DFT results

When cubic Pd27Te5 (space group #216) is calculated with r²SCAN, the heat of formation is -0.17 eV atom⁻¹. When tetragonal CdSnBi2 (space group #122) is calculated with HSE06 with spin-orbit coupling, the SOC-induced band gap narrowing (HSE06) is 0.00 eV. When a silicon atom occupying an aluminum lattice site (SiAl) in cubic In3AlAs4 (space group #215) is calculated with HSE (remark: further charges may be stable), the (0/+) donor level above the valence band is 1.03 eV and the (0/+) donor level below the conduction band is 0.00 eV. We ran r²SCAN on an a-Hf0.8Mg0.2O1.8/4H-SiC stack (remark: a learned potential made the glass) and found that its insulator density is 8.253 g cm⁻³ and its optical permittivity of the dielectric is 3.931.